Calculated properties

r2SCAN predicts that trigonal Mg$_3$As$_2$ (temperature: 300 K) has a phononic part of the thermal conductivity of 2.0 W m⁻¹ K⁻¹, an isotopically pure κ$_{ph}$ of 2.0 W m⁻¹ K⁻¹, a κ$_{lat}$ (grain size 100 nm) of 1.6 W m⁻¹ K⁻¹, a lattice thermal diffusivity α$_L$ of 1.1 mm²/s, a heat capacity at constant volume (C$_v$) of 1.81 MJ/(m³ K) and an anharmonic phonon linewidth as a percentage of phonon frequency (weighted by heat capacity) of 4.7.

r2SCAN gives MnZn$_6$Ga$_2$ (C2/m) a first-neighbor distance r(Zn–Zn) of 2.68 Å and a minimum Mn–Ga interatomic distance of 2.71 Å.

HSE06 predicts that HgZnTe2 (I-42d) (temperature: 300) has a HSE06 BTE lattice thermal conductivity κ$_L$ in the best-conducting direction at 300 K of 1.69 W m⁻¹ K⁻¹, an average isotopically pure lattice thermal conductivity at 300 K (BTE, HSE06) of 1.63 W m⁻¹ K⁻¹, a HSE06-BTE ratio of four-phonon to total scattering for heat-conducting modes at T = 300 K of 25.0 %, a phonon mean-free-path at a normalised accumulated thermal conductivity of 0.5 at 300 K (Peierls–Boltzmann equation, HSE06) of 109.5 nm, a lattice thermal conductivity along the a axis at 300 K from the Boltzmann transport equation with HSE06 of 1.59 W m⁻¹ K⁻¹ and a κ$_L$ along b at 300 K (BTE, HSE06) of 1.59 W m⁻¹ K⁻¹.

HSE06 predicts that KC$_3$O$_4$N$_5$ (P2$_1$/c) has a theoretical direct band gap of 2.60 eV and a theoretical band gap including spin-orbit coupling of 2.53 eV.

r2SCAN predicts that YRh2Ge (I4/mmm) has a CIELAB lightness of 77, an a* (CIELAB colour) of 1, a yellowness (b*) of 4 and a CIELAB chroma C* of 4.

r2SCAN gives Ag$_3$CuF$_6$ (R-3) (remark: elastically unstable) a C11 of 76.2 GPa, a C12 of 69.0 GPa, a C13 of 56.8 GPa, a C33 of 52.6 GPa, a C44 of 0.4 GPa and a C14 of -1.5 GPa.

r2SCAN+rVV10 predicts that AgCdAlTe$_3$ (Cm) has an incompressibility of 47 GPa.

r2SCAN predicts that PbZr$_3$O$_8$ (I-42m) (temperature: 300 K) has a cubic-to-harmonic force ratio in percent at classical thermal displacements of 13, a percentage contribution of four-phonon processes to the scattering of heat-carrying phonons of 20 and a tunnelling contribution as a percentage of thermal conductivity of 36.

PET-OMat-S (machine-learned potential) predicts that FeB (Cmcm) has a frequency of the lowest Γ-point optical mode (negative values denote imaginary frequencies) of 246.0 cm^-1.

HSE06+D3(BJ) predicts that SbSe2 (P63/mmc) (remark: doubtful: it includes the strain energy of another functional's geometry) has a ΔE$_f$ of 0.07 eV atom⁻¹.

r2SCAN+rVV10 predicts that K$_2$LiGaBi$_2$ (Ibam) has a K/G of 1.71, a P-wave velocity V$_P$ of 2.73 km/s, a S-wave velocity V$_S$ of 1.57 km/s, a mean sound speed of 1.74 km/s, a θ$_{Debye}$ of 164 K and a minimum phonon thermal conductivity of 0.33 W m⁻¹ K⁻¹.

r2SCAN predicts that a neutral O vacancy in Gd3NbO7 (Cmcm) (site 16h at 0.2 0.38 0.53, O-rich) has an E$_f$ (unrelaxed) of 6.59 eV and a net magnetic moment change Δμ of 0.0 Bohr magnetons.